| Formula | Symmetry | Case | Theory | Bulk modulus [GPa] |
|---|---|---|---|---|
| MgTiSe3 | R-3 | - | PBEsol | 65 |
| VSb7As24Te48 | Cm | - | r²SCAN+rVV10 | 23 |
| Mg7Sb | Fm-3m | - | r2SCAN | 44 |
| Pb2SeS | P4/nmm | 2/2 superlattice | LDA | 60 |